Computed values

1. BeIn₂GeN₄ (I4̄): r²SCAN+rVV10 shear elastic modulus 90 GPa, Young's modulus (Y) 229 GPa
2. rutile GeO2 (P42/mnm): r²SCAN+rVV10 shear elastic modulus 150 GPa, Young's modulus (Y) 376 GPa [experimental value: shear modulus = 150.9 GPa (rutile, 293 K, Hill average of single-crystal elastic constants, ultrasonic pulse), Young's modulus = 378 GPa (tetragonal)]
3. Cu2InAlSe3S (P1): DFT (r2SCAN) shear elastic modulus 27.9 GPa, Young's modulus (Y) 73.9 GPa, Poisson's ratio σ 0.32, mass per unit volume 5.04 g/cm^3, hydrostatic bulk modulus 69.3 GPa, universal elastic anisotropy index 0.82
4. Cs7Cu7O12(O2)2 (Cmcm): r²SCAN+U shear elastic modulus 5 GPa, Young's modulus (Y) 15 GPa